Calculated properties

| compound | symmetry | theory | direction-averaged hole mass m_h (harmonic mean) [m_e] |
|---|---|---|---|
| Ba2CdO3 | Pnma, #62 | LAK | 2.166 |